[PBEsol] KBrF6 (potassium hexafluorobromate) in R-3, No. 148, cell parameters taken from KClF6: lowest optical phonon at the zone centre (negative if imaginary) = 55.08 cm⁻¹, mean electronic relative permittivity = 2.490, long-wavelength refractive index (mean over directions) = 1.578, birefringence (extraordinary less ordinary index) = 0.041
[PBEsol] Pd2RbCs3Te4 in C2, No. 5: lowest optical phonon at the zone centre (negative if imaginary) = 34.74 cm⁻¹
[PBEsol] HgCu5 in Cmmm, No. 65: lowest optical phonon at the zone centre (negative if imaginary) = 87.95 cm⁻¹
[PET-OMat-S (machine-learned potential)] Ga3In2As3Sb2 in R3m, No. 160: lowest optical phonon at the zone centre (negative if imaginary) = 29.22 cm⁻¹
[HSE06] Cd2MgS2Te in P3m1, No. 156: lowest optical phonon at the zone centre (negative if imaginary) = 35.17 cm⁻¹
[PBEsol] WVAl in P3m1, No. 156: lowest optical phonon at the zone centre (negative if imaginary) = 177.4 cm⁻¹, resistivity from phonons at 300 K (in the basal plane) = 13.72 μΩ cm, resistivity from phonons at 300 K (along c) = 20.67 μΩ cm, electron-phonon coupling constant λ = 0.204, electrons' mean free path at 300 K = 11.77 nm
[SevenNet-0 (machine-learned potential)] TaAlPb2O6 in Fm-3m, No. 225, at 3 GPa: lowest optical phonon at the zone centre (negative if imaginary) = -29.61 cm⁻¹
[HSE06] Sc3C2 in P-3m1, No. 164, at 10 GPa: lowest optical phonon at the zone centre (negative if imaginary) = 195.5 cm⁻¹